Computed values

fluorite-type SrCl2, -4.5% uniaxial strain along [111], other dimensions held; PBEsol; total energy per atom referenced to zero strain 10.50 meV/atom; σ (uniaxial, tension positive) -2.670 GPa
RbBi2IF6 [Imm2]; r2SCAN+rVV10; crystal density 5.62 g/cm3; decomposition energy (negative if stable) 62 meV/atom; atomisation energy per atom 3.70 eV atom⁻¹